GGA-PBEsol gives hexagonal tripotassium antimonide (K3Sb) a lowest q = 0 optical phonon frequency ν_opt (minus sign if imaginary) of 36.95 cm^-1, a mean coefficient of linear thermal expansion at T = 300 K of 30.15 ×10⁻⁶ K⁻¹, a linear thermal expansion coefficient perpendicular to the c axis at 300 K of 31.12 ×10⁻⁶ K⁻¹, a linear thermal expansivity along c at 300 K of 28.22 ×10⁻⁶ K⁻¹, a Grüneisen coefficient at a temperature of 300 K of 1.205 and a heat capacity Cp at 300 K of 101.44 J/(mol K).